Task: estimate the r2SCAN+rVV10 result for YLaCa₂Te₄ (P2/m).
Answer: lanthanum electric field gradient (Vzz) -0.66 ×10²¹ V/m², EFG asymmetry (La) 0.29, size of the La NMR quadrupolar coupling CQ 3.31 MHz, highest zero-field quadrupole resonance frequency of the La nuclei 0.703 MHz, yttrium electric field gradient (Vzz) -0.63 ×10²¹ V/m² and EFG asymmetry (Y) 0.48

Q: What does DFT-r2SCAN give for Mo₃Ta₂Ti₂ (C2/m)?
A: The Ti 3d orbital occupancy per atom is 2.8, the normalized first moment of the occupied Ti 3d projected density of states about EF is -1.43 eV, the Ta 5d orbital occupancy per atom is 4.0, the normalized first moment of the occupied Ta 5d projected density of states about EF is -2.02 eV, the Mo 4d orbital occupancy per atom is 5.4 and the normalized first moment of the occupied Mo 4d projected density of states about EF is -2.01 eV.